First-principles data

We ran LDA on Na2Al2SSe3 (C2) and found that its formation energy per atom is -1.09 eV per atom. When LSO (Lu2SiO5) is calculated with r2SCAN, the formation energy per atom is -3.61 eV per atom. When rhombohedral Li8SF6 (R-3) is calculated with PBEsol, the formation energy per atom is -2.55 eV per atom. When KTbTe4 (P4/nbm) is calculated with PBEsol, the formation energy per atom is -0.93 eV per atom.